Be16 Co1 Fe3 Si4 in P-43m, double counting: fixed, bands: pbesol, kelvin: 600 | PBEsol+DMFT at 600 K with a fixed double counting | magnetic-ion contribution to the states at the poorer edge of the DMFT gap (0 if there is no gap or a wide band sets it) 0.00 %
Mn2 N1 Zn1 in Cmcm, double counting: fixed, bands: pbesol, kelvin: 600 | PBEsol+DMFT at 600 K with a fixed double counting | magnetic-ion contribution to the states at the poorer edge of the DMFT gap (0 if there is no gap or a wide band sets it) 0.00 %
Al2 Fe1 Pd1 in Pm-3m, double counting: fixed, bands: pbesol, kelvin: 600 | PBEsol+DMFT at 600 K with a fixed double counting | magnetic-ion contribution to the states at the poorer edge of the DMFT gap (0 if there is no gap or a wide band sets it) 0.00 %
N2 Ti1 V1 in R-3m, double counting: following, kelvin: 600 | PBEsol+DMFT at 600 K | magnetic-ion contribution to the states at the poorer edge of the DMFT gap (0 if there is no gap or a wide band sets it) 0.00 %
Fe1 Ga1 Mn2 in Imm2 | r2SCAN+DMFT at 600 K with a fixed double counting | magnetic-ion contribution to the states at the poorer edge of the DMFT gap (0 if there is no gap or a wide band sets it) 0.00 % | site-averaged persistent magnetic moment μ_Mn in DMFT 2.56 μ_B
C4 Cr1 Ti4 in I4/m, u: 6.9, j: 0.3, double counting: fixed, bands: pbesol, kelvin: 600 | PBEsol+DMFT at 600 K with U = 6.9 eV, J = 0.3 eV and a fixed double counting | magnetic-ion contribution to the states at the poorer edge of the DMFT gap (0 if there is no gap or a wide band sets it) 0.00 %
Al16 Fe4 Nb3 Ti1 in P4/mmm, double counting: fixed, bands: pbesol, kelvin: 600 | PBEsol+DMFT at 600 K with a fixed double counting | magnetic-ion contribution to the states at the poorer edge of the DMFT gap (0 if there is no gap or a wide band sets it) 0.00 %
Mn2Co3Si in P63/mmc, double counting: fixed, bands: pbesol, kelvin: 600 | PBEsol+DMFT at 600 K with a fixed double counting | magnetic-ion contribution to the states at the poorer edge of the DMFT gap (0 if there is no gap or a wide band sets it) 0.00 %